| compound | symmetry | theory | result |
|---|---|---|---|
| TiTaCr | Imma | DFT-r2SCAN | bare Drude plasma energy 3.46 eV; minimum unscreened plasma energy over polarizations 2.82 eV; lowest plasmon energy ħω_pl 10.32 eV; plasmonic FOM (−Re ε/Im ε) at 633 nm 0.12; solar absorptance of an opaque sample 39 %; T_lum (film thickness 10 nm) 16 % |
| Ca5Au2Ge2 | Cmce | DFT-r2SCAN | bare Drude plasma energy 1.88 eV; lowest plasmon energy ħω_pl 11.71 eV; solar absorptance of an opaque sample 52 %; T_lum (film thickness 10 nm) 39 %; hyperbolic bandwidth 0.00 eV; average imaginary part of the interband relative permittivity (800–2500 nm) 23 |
| Ba3Ga2Si3 | Cmcm | DFT-r2SCAN | bare Drude plasma energy 1.93 eV; minimum unscreened plasma energy over polarizations 1.09 eV; lowest plasmon energy ħω_pl 11.18 eV; solar absorptance of an opaque sample 53 %; T_lum (film thickness 10 nm) 24 %; hyperbolic bandwidth 0.00 eV |
| Sc2Co2Si2C | C2/m | DFT-r2SCAN | bare Drude plasma energy 3.14 eV; minimum unscreened plasma energy over polarizations 2.50 eV; lowest plasmon energy ħω_pl 17.88 eV; solar absorptance of an opaque sample 48 %; T_lum (film thickness 10 nm) 30 %; hyperbolic bandwidth 0.00 eV |
| BaRuAuP | P4/nmm | DFT-r2SCAN | bare Drude plasma energy 3.47 eV; minimum unscreened plasma energy over polarizations 1.81 eV; lowest plasmon energy ħω_pl 12.05 eV; solar absorptance of an opaque sample 52 %; T_lum (film thickness 10 nm) 39 %; hyperbolic bandwidth 0.00 eV |
| Mg3NiIr2In3 | P-62m | DFT-r2SCAN | bare Drude plasma energy 4.73 eV; minimum unscreened plasma energy over polarizations 3.68 eV; lowest plasmon energy ħω_pl 14.30 eV; plasmonic FOM (−Re ε/Im ε) at 633 nm 0.53; solar absorptance of an opaque sample 35 %; T_lum (film thickness 10 nm) 32 % |
| CaCu6O8 | Fm-3m | DFT-r2SCAN | bare Drude plasma energy 1.46 eV; solar absorptance of an opaque sample 70 %; T_lum (film thickness 10 nm) 66 %; average imaginary part of the interband relative permittivity (800–2500 nm) 10 |
| Tb3Cu4Sn4 | Immm | DFT-r2SCAN | bare Drude plasma energy 3.15 eV; minimum unscreened plasma energy over polarizations 2.49 eV; lowest plasmon energy ħω_pl 14.25 eV; solar absorptance of an opaque sample 50 %; T_lum (film thickness 10 nm) 24 %; hyperbolic bandwidth 0.00 eV |
| Dy2NiAs2 | P6_3/mmc | DFT-r2SCAN | bare Drude plasma energy 2.14 eV; minimum unscreened plasma energy over polarizations 1.66 eV; lowest plasmon energy ħω_pl 0.56 eV; transparency bandwidth above the plasmon resonance 0.00 eV; solar absorptance of an opaque sample 57 %; T_lum (film thickness 10 nm) 34 % |
| V4MoMn | P4/mmm | DFT-r2SCAN | bare Drude plasma energy 4.95 eV; minimum unscreened plasma energy over polarizations 2.72 eV; lowest plasmon energy ħω_pl 11.37 eV; plasmonic FOM (−Re ε/Im ε) at 633 nm 0.00; solar absorptance of an opaque sample 36 %; T_lum (film thickness 10 nm) 15 % |
| CaYCu | I4mm | DFT-r2SCAN | bare Drude plasma energy 3.63 eV; lowest plasmon energy ħω_pl 10.96 eV; plasmonic FOM (−Re ε/Im ε) at 633 nm 0.62; solar absorptance of an opaque sample 41 %; T_lum (film thickness 10 nm) 41 %; hyperbolic bandwidth 0.00 eV |
| Sr2RhHfO6 | Fm-3m | DFT-r2SCAN | bare Drude plasma energy 2.01 eV; lowest plasmon energy ħω_pl 0.97 eV; transparency bandwidth above the plasmon resonance 3.23 eV; solar absorptance of an opaque sample 81 %; T_lum (film thickness 10 nm) 89 %; average imaginary part of the interband relative permittivity (800–2500 nm) 0.16 |